Simulation summary

crystal; space group; system; functional; result
GaS5Sr2Ti; Cmc2_1; -; r2SCAN shifted to the HSE06 gap; "direct absorption coefficient at 589 nm 0.00 per μm; ideal solar cell efficiency η (thickness L = 0.5 μm, direct absorption) 8.4 %"
Mg2InGa5; Pbam; -; r2SCAN; "In quadrupolar coupling magnitude 65.9 MHz; In NQR frequency ν_NQR (highest line) 10.8 MHz"
CoCrO3; R-3; -; r2SCAN; total magnetic moment per atom 0.2 Bohr magnetons per atom
C3GaNSi3; Pm; -; r2SCAN; "slope of Eg versus pressure 9.5 meV/GPa; calculated slope of Eg versus the natural logarithm of volume -2.10 eV; calculated slope of the minimum direct gap vs. ln(V/V0) -2.91 eV; bulk modulus of elasticity 221 GPa"
Au3NbTe4; P-43m; native Nb interstitial (Nb_{i}); DD-RSH-CAM; "ε(+2/+1) − Ev 0.14 eV; Ec − ε(+2/+1) 1.53 eV; ε(+1/0) − Ev 1.12 eV; Ec − ε(+1/0) 0.54 eV; ε(0/-1) − Ev 1.33 eV; Ec − ε(0/-1) 0.34 eV"
AsBrMgTe2; R-3m; -; rev-vdW-DF2; calculated band-gap energy 0.7 eV
AsBaO6V; P2_1/c; -; r2SCAN; "√⟨u²⟩ per Cartesian component for Ba at 298 K 0.101 Å; √⟨u²⟩ per Cartesian component for V at 298 K 0.083 Å; √⟨u²⟩ per Cartesian component for As at 298 K 0.085 Å; √⟨u²⟩ per Cartesian component for O at 298 K 0.113 Å"
TaZn6Zr; P4/mmm; -; r2SCAN; "bare Drude plasma energy 4.41 eV; minimum unscreened ħω_p over polarizations 4.22 eV; lowest plasmon frequency 15.00 eV; opaque-surface solar absorptance α_sol 48 %; T_vis of a 10 nm film 36 %; spectral width of the hyperbolic regime 0.00 eV"